Calculated properties

## Hg2PBrCl (C2/m), point defect H_i, in the growth that favours it most
r²SCAN+rVV10 with HSE06 band edges results
formation energy E_f of the defect with charge +1 for a Fermi level at the top of the valence band: 0.01 eV
formation energy E_f of the defect with charge -1 for a Fermi level at the top of the valence band: 3.50 eV

## Na2BaHgF8 (P2/m)
HSE results
calculated minimum direct band gap: 1.20 eV
calculated fundamental gap including spin–orbit effects: 1.16 eV

## InAs0.75Sb0.25/GaSb heterojunction, (001) orientation, at the in-plane lattice constant of GaSb
HSE06 + spin-orbit coupling results
conduction band offset ΔEc (positive if lower in the first layer): 0.826 eV
valence band offset ΔEv (positive if lower in the second layer): -0.295 eV
calculated energy gap of the first layer: 0.059 eV
calculated energy gap of the second layer: 0.589 eV

## Pm-3m SrTiO3(110) on F-43m YNiSb(110)
r²SCAN+rVV10 results
work of separation: 1.49 J m⁻²
minimum distance across the interface d_min: 2.02 Å
interfacial dipole: 0.28 eV

## MoMnSb (F-43m)
r²SCAN results
dip position in the reflection spectrum: 420 nm
reflectance at the local minimum of the reflection spectrum: 46 %

## SrSn0.5Ti0.5O3/Sr0.5Pb0.5TiO3 heterojunction, (001) orientation, at the in-plane lattice constant of SrTiO3
a dielectric-dependent hybrid + spin-orbit coupling results
remark: this method failed a lab check: barrier for electrons
conduction band offset ΔEc (positive if lower in the first layer): -1.318 eV

## WMo2S6 (P-6m2)
r²SCAN and r²SCAN+rVV10 results
maximum Pockels coefficient r_max: 0.09 pm/V
maximum electro-optic figure of merit n³r: 4.40 pm/V
largest n³r divided by the dielectric constant along the field: 0.33 pm/V

## BaBi6O4(AsO4)4 (P-1)
r²SCAN results
dE_g/dP: 38.4 meV/GPa
calculated band gap volume deformation potential: -2.05 eV
calculated rate of change of the minimum vertical gap with the natural logarithm of volume: -2.43 eV
bulk modulus −V(∂P/∂V): 53.4 GPa

## Zr2Pd2Ag2InAl (P-4m2)
r²SCAN results
Zr 4d electron count per atom (filled states): 3.1
occupied Zr 4d band center relative to the Fermi level: -2.37 eV
Pd 4d electron count per atom (filled states): 9.2
occupied Pd 4d band center relative to the Fermi level: -3.44 eV
Ag 4d electron count per atom (filled states): 9.7
occupied Ag 4d band center relative to the Fermi level: -5.62 eV

## Co4GeSi3 (R3), double counting: fixed, bands: r2scan, kelvin: 600
r²SCAN+DMFT at 600 K with a fixed double counting, paramagnetic results
calculated paramagnetic-phase band gap from dynamical mean-field theory: 0.0 eV
DMFT mass renormalization: 1.30
Sommerfeld coefficient γ per formula unit from DMFT: 4.3 mJ/(mol K²)
largest dynamically screened local magnetic moment along a single axis in the paramagnetic phase (DMFT): 0.08 μ_B
highest DMFT-calculated instantaneous local moment along the quantization axis: 1.30 μ_B

## Ba2YMoO6 (P-1)
r²SCAN+U results
hull distance: 0.0 meV per atom
crystal density: 6.20 g/cc

## PuOBr2 (Immm)
r²SCAN+rVV10 results
hull distance: 95 meV per atom
energy of cohesion: 4.63 eV per atom
crystal density: 6.33 g/cc
E_form (SOC): -2.285 eV per atom

## FrHg3F9 (P6/mmm)
r²SCAN results
average Bader volume per Fr atom: 45.1 Å³
average Bader volume per Hg atom: 16.5 Å³
average Bader volume per F atom: 16.6 Å³

## Sc4AuSnN (Cmcm)
r²SCAN results
ρλ along the worst axis: 43.3 ×10⁻¹⁶ Ω m²

## FeCo3Ga2 (Cmmm)
LDA (VWN) results
DOS within ~0.4 eV of EF: 0.693 states/eV per atom
spin polarization P close to the Fermi level: -14.18 %
maximum site-projected spin moment: 2.734 μ_B

## LiGaAs (P-3m1), temperature: 300
Boltzmann equation in r²SCAN results
orientation-averaged phonon thermal conductivity at 300 K from r²SCAN Boltzmann transport calculations: 8.39 W/m·K
lattice thermal conductivity along the least conductive direction at 300 K (r2SCAN): 8.23 W/m·K
maximum-to-minimum directional phonon thermal conductivity ratio at 300 K from the r²SCAN functional: 1.1
average frequency-normalised phonon broadening at 300 K at the r2SCAN level: 1.9 %
coherence fraction κC/(κP + κC) at 300 K from r2SCAN BTE calculations: 1.60 %

## Ni3Se8 (R-3)
r²SCAN results
Ni 3d contribution to N(EF) in states per eV per Ni atom: 0.38
Se 4p contribution to N(EF) in states per eV per Se atom: 0.36

## Y4Sb3 (I-43d)
r²SCAN+rVV10 results
avg. on-site spring constant k of Y: 88 N/m
avg. on-site spring constant k of Sb: 106 N/m

## BiRhSe (P213), free carriers (electrons)
r²SCAN + spin-orbit coupling results
remark: The undoped crystal's own electrons and holes change the coefficient by 10 μV/K or more up to 10¹⁸ per cm³ at 300 K, up to 10²⁰ at 600 K and up to 10²⁰ at 900 K, and the second set's often at heavier doping and lower temperature too. Those values, of which some even have their sign reversed, hang on the gap, and on giving electrons and holes the same relaxation time. r2SCAN usually makes a gap too narrow. HSE06 gives these bands a gap of 0.54 eV
thermoelectric power (TEP) at 300 K with doping of 1e+18 per cubic centimetre: -577 uV/K
thermoelectric power (TEP) at 300 K with doping of 1e+19 per cubic centimetre: -428 uV/K
thermoelectric power (TEP) at 300 K with doping of 1e+20 per cubic centimetre: -239 uV/K
thermoelectric power (TEP) at 300 K with doping of 1e+21 per cubic centimetre: -85 uV/K

## BaLa2Zn3 (P4/mmm)
r²SCAN results
ratio of absorption cross-section to particle volume for a small sphere suspended in water at wavelengths of 400 to 700 nm: 24 μm²/μm³
ratio of absorption cross-section to particle volume for a small sphere suspended in water at wavelengths of 700 to 1350 nm: 5.8 μm²/μm³

## Na2S2O7 (P-1), at 300 K
r²SCAN results
κ_lat: 1.0 W/m·K
κL (isotopically pure): 1.0 W/m·K
lattice thermal conductivity of a polycrystal with 100 nm grains: 0.97 W/m·K
phonon thermal diffusivity: 0.46 mm²/s
ρc_v: 2.20 MJ/(m³ K)

## Ca5FeO6 (C2/m)
r²SCAN+U results
ΔE to next VB (same spin): 0.74 eV

## Rb3KTl2Cl6 (C2/m)
r²SCAN+rVV10 results
avg. on-site spring constant k of Rb: 36 N/m
avg. on-site spring constant k of K: 32 N/m
avg. on-site spring constant k of Tl: 27 N/m
avg. on-site spring constant k of Cl: 30 N/m

## RuNbO4 (P-421m), (100) surface, 4.8 Å film
SG4 results
work function Φ: 5.73 eV